Calculated properties

Crystal  Space group  Method  k²_max (thickness-shear mode) [%]  Highest transverse thin-film piezoelectric coefficient e_31,f [C m⁻²]  Maximum piezoelectric energy-harvesting figure of merit (FOM) [GPa]
orthorhombic SnK₂O₂  P2₁2₁2₁  r²SCAN  0.7  0.10  0.13
ZnIn2Te3Se  P1  r2SCAN+rVV10 and r2SCAN  1.1  0.18  0.31
monoclinic dibarium trisilicate  P2₁  r²SCAN  0.1  0.08  0.1
orthorhombic RuOF₃  P2₁2₁2₁  r2SCAN and HSE06  0.6  0.23  0.4
tetragonal Al₂GeTe  I-42d  r2SCAN+rVV10 and r2SCAN  0.8  0.19  0.3
monoclinic ZnMgSe₂  Cm  r2SCAN+rVV10 and r2SCAN  1.5  0.18  0.5
tetragonal Zn₂OSe  I-42d  r²SCAN  2.0  0.34  1.2
stannite ZnCu₂SiTe₄  I-42m  r2SCAN+rVV10 and r2SCAN  0.1  0.10  0.1
monoclinic Nb₃MgO₈  Cm  PBEsol+U  1.8  0.90  1.9
orthorhombic TaCu₂RbTe₄  Ama2  r2SCAN+rVV10 and r2SCAN  1.1  0.12  0.16
monoclinic CuBS₂  P2₁  r²SCAN  9.5  0.83  8.0